Simulation summary

- AuGeP (C2, no. 5), calculated at 300 K: r2SCAN phonon frequency below which 50% of the heat is carried 48 cm^-1, phonon frequency below which 90% of the heat is carried 82 cm^-1
- huntite-type GdAB, calculated at 300 K: r2SCAN phonon frequency below which 50% of the heat is carried 114 cm^-1, phonon frequency below which 90% of the heat is carried 280 cm^-1